First-principles data

We ran r2SCAN on UCrC2 [#62] and found that its Fermi-level density of states g(EF) in the presence of SOC is 0.60 per eV per atom. When Fe2Ni8Ir [#12] is calculated with r2SCAN, the Fermi-level density of states g(EF) in the presence of SOC is 0.85 per eV per atom and the cohesive energy with SOC is 4.80 eV/atom. When SrSn2Sb [#123] is calculated with r2SCAN+rVV10, the Fermi-level density of states g(EF) in the presence of SOC is 0.56 per eV per atom. When La3Pd3Pt [#44] is calculated with r2SCAN, the Fermi-level density of states g(EF) in the presence of SOC is 0.63 per eV per atom. We ran r2SCAN on AgAu7Ga2Sn2 [#139] and found that its Fermi-level density of states g(EF) in the presence of SOC is 0.31 per eV per atom. We ran r2SCAN on Mg3NiIr2 [#65] and found that its Fermi-level density of states g(EF) in the presence of SOC is 0.42 per eV per atom and its cohesive energy with SOC is 3.99 eV/atom. We ran r2SCAN+rVV10 on Rb3AgHg2Cl9 [#164] and found that its Fermi-level density of states g(EF) in the presence of SOC is 0.26 per eV per atom. When UAl2Si [#123] is calculated with r2SCAN, the Fermi-level density of states g(EF) in the presence of SOC is 0.51 per eV per atom. When Ti5Ta [Cm] is calculated with r2SCAN, the Fermi-level density of states g(EF) in the presence of SOC is 1.02 per eV per atom and the cohesive energy with SOC is 5.07 eV/atom. When Tl3AgU2Te6 [#12] is calculated with r2SCAN+rVV10, the Fermi-level density of states g(EF) in the presence of SOC is 0.20 per eV per atom. When Ir4ZnAl3 [#166] is calculated with r2SCAN, the Fermi-level density of states g(EF) in the presence of SOC is 0.14 per eV per atom and the cohesive energy with SOC is 5.59 eV/atom. When La2Ir4GaSn3 [#115] is calculated with r2SCAN, the Fermi-level density of states g(EF) in the presence of SOC is 0.55 per eV per atom. We ran r2SCAN on NbMnSn4 [#180] and found that its Fermi-level density of states g(EF) in the presence of SOC is 0.51 per eV per atom. When Tl2SbSe3 [C2/m] is calculated with r2SCAN+rVV10, the Fermi-level density of states g(EF) in the presence of SOC is 0.03 per eV per atom. When VNiRuPt [#47] is calculated with r2SCAN, the Fermi-level density of states g(EF) in the presence of SOC is 0.61 per eV per atom and the cohesive energy with SOC is 5.45 eV/atom. When Ti4PdBi2 [#140] is calculated with r2SCAN, the Fermi-level density of states g(EF) in the presence of SOC is 0.64 per eV per atom. We ran r2SCAN on SrPtGeSi2 [I4mm] and found that its Fermi-level density of states g(EF) in the presence of SOC is 0.28 per eV per atom. When Ni7Ir2Cu2 [#2] is calculated with r2SCAN, the Fermi-level density of states g(EF) in the presence of SOC is 0.94 per eV per atom and the cohesive energy with SOC is 4.73 eV/atom. We ran r2SCAN on ordered Hf0.5Zr0.5Mo2 [#216] and found that its Fermi-level density of states g(EF) in the presence of SOC is 0.49 per eV per atom. When In3BiSe [#11] is calculated with r2SCAN+rVV10, the Fermi-level density of states g(EF) in the presence of SOC is 0.03 per eV per atom.